Simulation summary

## monoclinic UAgBa2O6 [C2/m]
r2SCAN results
hole effective mass along the b axis: 0.73 m_e
effective hole mass along a direction tilted 2° from the c axis: 3.6 m_e

## K2YInCl6 [R3]
r2SCAN+rVV10 results
ab-plane hole mass: 1.8 m_e
hole effective mass along the c axis: 2.4 m_e

## tetragonal TlRbI2 [P4/mmm]
r2SCAN+rVV10 results
ab-plane hole mass: 0.99 m_e
hole effective mass along the c axis: 0.91 m_e

## monoclinic NH4Ni(HCO2)Cl2 [C2/c]
r2SCAN+U+rVV10 results
hole effective mass along the b axis: 1.1 m_e
hole eff. mass (3° from [10−1]): 1.4 m_e
hole eff. mass (3° from [101]): 11 m_e